DFT results

orthorhombic W₂Nb₃B₆ in Cmmm
functional: r2SCAN
formation energy from the elements: -0.67 eV per atom

rhombohedral TaSi₃CGe₃ in R3m
functional: r²SCAN+SOC
formation energy from the elements: 0.21 eV per atom